Calculated properties

Mg2N4SiSn (I-42m), calculated at 600 K / r2SCAN / frequency at which the normalised accumulated lattice thermal conductivity for 100 nm crystallites reaches 50% 131 1/cm / frequency at which the normalised accumulated lattice thermal conductivity for 100 nm crystallites reaches 90% 348 1/cm
O6P2Rb2Sr (C2/m), calculated at 300 K / r2SCAN / frequency at which the normalised accumulated lattice thermal conductivity for 100 nm crystallites reaches 50% 77 1/cm / frequency at which the normalised accumulated lattice thermal conductivity for 100 nm crystallites reaches 90% 517 1/cm
cesium protactinium uranium sulfide (Cs4Pa3US12) (Im-3m), calculated at 300 K / r²SCAN+rVV10 / frequency at which the normalised accumulated lattice thermal conductivity for 100 nm crystallites reaches 50% 79 1/cm / frequency at which the normalised accumulated lattice thermal conductivity for 100 nm crystallites reaches 90% 129 1/cm
manganese(II) selenite (MnSeO3) (P21/c), calculated at 300 K / r²SCAN+U / frequency at which the normalised accumulated lattice thermal conductivity for 100 nm crystallites reaches 50% 37 1/cm / frequency at which the normalised accumulated lattice thermal conductivity for 100 nm crystallites reaches 90% 186 1/cm